Simulation summary

Calculations on Im$\bar{3}$m Li(100) on top of I4$_{1}$md TaP(001) with r2SCAN+rVV10 yield a shortest film–substrate distance of 2.44 Å and a Φ(Li) − Φ(TaP) of -1.53 eV.